Computed values

Sn3TeS2 (space group P-3m1)
functional: rev-vdW-DF2
density: 5.63 g/cm³
energy above competing phases: 45 meV/atom
states at Fermi level: 0.01 per eV per atom

ZnMn4O5 (space group P6_3mc, hexagonal)
functional: r2SCAN+U
density: 4.66 g/cm³
energy above competing phases: 11 meV/atom

BeB2 (space group Cmcm, orthorhombic)
functional: r²SCAN
density: 2.21 g/cm³
cohesive energy: 5.50 eV/atom
states at Fermi level: 0.076 per eV per atom
experiment: BeB2 (phase not stated): density 2.42 g/cm³ (pycnometry)

amorphous gallium-antimony-tellurium (23 at.% Ga, 7 at.% Sb and 70 at.% Te)
functional: r2SCAN+rVV10
remark: a learned potential made the glass
density: 5.53 g/cm³

BiInWSe5 (space group P1, triclinic)
functional: r2SCAN+rVV10
density: 7.32 g/cm³
energy above competing phases: 85 meV/atom
cohesive energy: 3.88 eV/atom

CoMn2S3 (space group Cm, monoclinic)
functional: r2SCAN+rVV10
density: 3.69 g/cm³
energy above competing phases: 30 meV/atom
cohesive energy: 4.39 eV/atom

NiSnTe3 (space group Pnma)
functional: r2SCAN+rVV10
density: 7.07 g/cm³
energy above competing phases: 115 meV/atom
cohesive energy: 3.32 eV/atom
states at Fermi level: 0.43 per eV per atom

amorphous Hf29.9Si4.5Y3O41.3N21.3
functional: r2SCAN+rVV10
remark: a learned potential made the glass
density: 8.774 g/cm³
Young's modulus: 148.407 GPa
mean coordination of the cations: 5.865
mean bond length: 2.115 Å
formation energy: -2.927 eV/atom

amorphous Ge50Ga16S34
functional: r2SCAN+rVV10
remark: a learned potential made the glass
density: 4.29 g/cm³

amorphous germanium-phosphorus-selenium-sulfur (36 at.% Ge, 7 at.% P, 51 at.% Se and 6 at.% S)
functional: r2SCAN+rVV10
remark: a learned potential made the glass
density: 4.20 g/cm³

Si16BC14N (space group P-42m)
functional: r²SCAN
density: 3.20 g/cm³
cohesive energy: 6.31 eV/atom

ordered Ba0.5Ca0.5NiRuGe2 (space group C222, orthorhombic)
functional: r²SCAN
density: 6.938 g/cm³
mean distance to the nearest neighbour: 2.568 Å
lattice constant a: 5.761 Å
lattice constant b: 11.32 Å
lattice constant c: 5.779 Å
mean distance from Ca to its 16 nearest neighbours: 3.380 Å

amorphous Hf24Al16.7O32N27.3
functional: r2SCAN+rVV10
remark: a learned potential made the glass
density: 7.64 g/cm³

amorphous silicon-selenium (27 at.% Si and 73 at.% Se)
functional: r2SCAN+rVV10
remark: a learned potential made the glass
density: 3.40 g/cm³

AcCo4O8 (space group C2/m, monoclinic)
functional: r2SCAN+U
density: 6.11 g/cm³
formation energy with spin-orbit coupling: -1.649 eV/atom

ordered Hf0.25Ti0.75Mn (space group P4/mmm, tetragonal)
functional: r²SCAN
density: 7.23 g/cm³

MnNb2MoN2 (space group P4mm, tetragonal)
functional: r²SCAN
density: 8.53 g/cm³
cohesive energy: 6.02 eV/atom
states at Fermi level: 0.495 per eV per atom

ordered NaSn0.5Ge0.5Cl3 (space group R3, rhombohedral)
functional: r²SCAN
density: 2.471 g/cm³
mean distance to the nearest neighbour: 2.531 Å
lattice constant a: 7.299 Å
lattice constant c: 19.66 Å
mean distance from Ge to its 3 nearest neighbours: 2.385 Å
mean distance from Sn to its 3 nearest neighbours: 2.568 Å

TaNb2Au6Al3 (space group Cmmm, orthorhombic)
functional: r²SCAN
density: 13.54 g/cm³
mean distance to the nearest neighbour: 2.765 Å
lattice constant a: 4.239 Å
lattice constant b: 12.70 Å
lattice constant c: 7.426 Å
mean distance from the Al site to its 12 nearest neighbours: 2.814 Å

YTa3O6 (space group C2/m, monoclinic)
functional: r²SCAN
density: 9.40 g/cm³
cohesive energy: 7.24 eV/atom
states at Fermi level: 0.157 per eV per atom

MnSi2 (space group I4/mmm, tetragonal)
functional: r2SCAN+rVV10
density: 5.31 g/cm³
cohesive energy: 4.60 eV/atom
states at Fermi level: 0.172 per eV per atom
experiment: MnSi2 (phase not stated): density 5.24 g/cm³ (286 K)

amorphous cobalt-niobium-phosphorus (71 at.% Co, 12 at.% Nb and 17 at.% P)
functional: r²SCAN
remark: a learned potential made the glass
density: 8.29 g/cm³

MnFeB2 (space group Pmc2_1, orthorhombic)
functional: r²SCAN
density: 6.61 g/cm³
energy above competing phases: 18 meV/atom
cohesive energy: 5.44 eV/atom
states at Fermi level: 0.47 per eV per atom

amorphous Zr-doped Al2O3 (5 cation % Zr)
functional: r2SCAN+rVV10
remark: a learned potential made the glass
density: 3.32 g/cm³

CdGa4S7 (space group C2/c)
functional: r²SCAN
density: 3.714 g/cm³
mean distance to the nearest neighbour: 2.287 Å
lattice constant a: 15.72 Å
lattice constant b: 10.77 Å
lattice constant c: 6.649 Å
β of the conventional cell: 102.1 °

amorphous Zr78Nb13Ta9 oxide
functional: r2SCAN+rVV10
remark: a learned potential made the glass
density: 5.728 g/cm³
Young's modulus: 134 GPa
mean coordination of the cations: 6.58
mean bond length: 2.110 Å
formation energy: -3.49 eV/atom

Ti4CN2 (space group Cmmm, orthorhombic)
functional: r²SCAN
density: 4.99 g/cm³
energy above competing phases: -1 meV/atom
states at Fermi level: 0.33 per eV per atom

Tl (space group P63/mmc)
functional: r²SCAN
density: 11.28 g/cm³
energy above competing phases: 0 meV/atom
cohesive energy: 2.08 eV/atom
states at Fermi level: 0.41 per eV per atom
experiment: density 11.85 g/cm³ (α, hexagonal, 293 K), cohesive energy 182 kJ/mol (hcp)

Ni2Co(PO4)2 (space group P2_1/c, monoclinic)
functional: r2SCAN+U
density: 4.33 g/cm³
energy above competing phases: 2 meV/atom

Na4Li2GeSbS2 (space group Pm, monoclinic)
functional: vdW-DF3-opt2
density: 2.77 g/cm³
energy above competing phases: 99 meV/atom
states at Fermi level: 0.24 per eV per atom

amorphous Hf79Al15La6 oxide
functional: r2SCAN+rVV10
remark: a learned potential made the glass
density: 8.52 g/cm³

GaVO4 (space group I-4, tetragonal)
functional: r2SCAN+U
density: 2.63 g/cm³
energy above competing phases: 36 meV/atom